{"formula": "Cs4Dy3HoSe8", "sg": "R-3m", "xc": "r2SCAN+rVV10", "E_f [eV per atom]": -2.04}